According to HSE06, C$_4$H$_{12}$N$_{10}$O$_8$ in No. 2 has a computed bandgap of 2.56 eV. At the r²SCAN level, Ho2O3 in P-3m1 (remark: 4f levels left out) shows a hull distance of 52 meV/atom and a D$_{calc}$ of 9.51 g/cc. In the lab, Ho2O3 (Ia-3) shows a density of 8.41 g/cm³. At the r2SCAN+rVV10 level, LaHfAlO$_x$ glass (La:Hf:Al = 46:31:23) (remark: a learned potential made the glass) shows a glass-limit thermal conductivity at 300 K from Cahill's formula of 0.81 W/mK, a κ$_{min}$ (Cahill-Pohl, high-T limit) of 0.88 W/mK, a longitudinal sound velocity of 4.64 km/s and a shear-wave velocity V$_S$ of 2.39 km/s. According to MACE-MPA-0+D3(BJ) (machine-learned potential), stannite-type Cu$_2$CdGeTe$_4$ has a lowest optical phonon frequency at Γ (imaginary shown as negative) of 38.85 1/cm. According to r2SCAN+rVV10, C$_6$H$_{10}$O$_3$ in No. 145 has a computed minimum vertical gap between the valence and conduction bands of 4.99 eV. According to r²SCAN, Mg$_3$Ag$_2$ in No. 139 has a C$_{11}$ of 81.2 GPa, a C$_{12}$ of 55.8 GPa, a C$_{13}$ of 51.2 GPa, a C$_{33}$ of 71.0 GPa, a C$_{44}$ of 55.2 GPa and a C$_{66}$ of 56.1 GPa. At the r²SCAN level, Na$_{15}$Pb$_4$ in No. 220 shows a 6s-projected electron count per Pb site in the occupied bands of 1.8, a normalized first moment of the occupied Pb 6s projected density of states about E$_F$ of -7.88 eV, a 6p-projected electron count per Pb site in the occupied bands of 3.9 and a normalized first moment of the occupied Pb 6p projected density of states about E$_F$ of -0.88 eV. At the r2SCAN+SOC level, negative charge carriers (e⁻) in La$_5$AgS$_8$ in No. 82 shows a Seebeck coefficient α for a doping density of 1e+18/cm³ at 300 K of -479 uV/K, a Seebeck coefficient α for a doping density of 1e+19/cm³ at 300 K of -284 uV/K, a Seebeck coefficient α for a doping density of 1e+20/cm³ at 300 K of -115 uV/K and a Seebeck coefficient α for a doping density of 1e+21/cm³ at 300 K of -41 uV/K. According to r²SCAN, ScW in No. 129 (remark: the magnetic order is undecided) has a maximum local moment m$_{max}$ of 0.57 μB, a magnetic polarization J of 0.16 T, a magnitude of the spin polarisation P at the Fermi energy of 3 % and a min(E$_{non}$-FM) − E$_{FM}$ of 0.0 meV per magnetic atom. At the r2SCAN+rVV10 with independent particles and HSE06's gap, at long wavelengths level, Rb$_2$Te$_2$ in No. 194 shows an independent-particle birefringence Δn in the long-wavelength limit of 0.468 and a n(0) (IPA) of 2.11. According to HSE06+SOC, negative charge carriers (e⁻) in vacancy-ordered double perovskite rubidium hexabromostannate(IV) in No. 225 has a Seebeck coefficient α for a doping density of 1e+18/cm³ at 300 K of -352 uV/K, a Seebeck coefficient α for a doping density of 1e+19/cm³ at 300 K of -168 uV/K and a Seebeck coefficient α for a doping density of 1e+20/cm³ at 300 K of -48 uV/K. At the dielectric-dependent PBE0 level, AlLaO$_3$ on GaN (remark: a learned potential made the glass) shows a computed forbidden gap width of the dielectric of 6.15 eV.